## AgZnGaSe3 (space group Cm)
r²SCAN+rVV10 results
elastic constant C11: 109 GPa
elastic constant C12: 38.5 GPa
elastic constant C13: 50.1 GPa
elastic constant C22: 93.4 GPa
elastic constant C23: 47.2 GPa
elastic constant C33: 91.7 GPa

## AgInMo2O8 (space group C2)
DFT-r2SCAN results
formation energy: -1.8 eV atom⁻¹

## Hf2CoGe2 (space group C2/m)
DFT-r2SCAN results
electronic density of states N(EF) with SO coupling: 0.57 per eV per atom

## Pd(NO3)2 (space group P2_1/c), Cl-on-O substitution (ClO), reduced coordinates (0.03, 0.19, 0.21), position 4e
DD-RSH-CAM results
E(+/0) - E_VBM: 2.09 eV
E_CBM - E(+/0): 3.91 eV
E(0/-) - E_VBM: 3.55 eV
E_CBM - E(0/-): 2.46 eV

## YScCu2O2Se2 (space group P4mm)
r²SCAN+D3(BJ)-ATM results
lowest optical phonon frequency at Γ (imaginary shown as negative): 50.44 cm⁻¹
mean electronic dielectric constant ε∞: 7.820
directionally averaged long-wavelength refractive index: 2.796

## Sc4ZnGa3 (space group Pmm2)
DFT-r2SCAN results
dNN(Zn–Ga): 2.58 angstrom
closest Ga–Ga contact distance: 2.60 angstrom
dNN(Sc–Ga): 2.84 angstrom
dNN(Sc–Zn): 2.84 angstrom

## ordered Ba0.5Sr0.5Pd (space group Amm2)
DFT-r2SCAN results
shear modulus μ: 17.5 GPa
modulus of elasticity: 45.4 GPa
Poisson ratio: 0.30
mass per unit volume: 6.29 g/cm³
modulus of hydrostatic compression: 37.4 GPa
universal anisotropy factor AU: 0.28

## V2PdC (space group R-3m)
DFT-r2SCAN results
reflectivity at 450 nm: 57 %
reflectivity at 550 nm: 55 %
reflectivity at 633 nm: 62 %
reflectivity at 650 nm: 62 %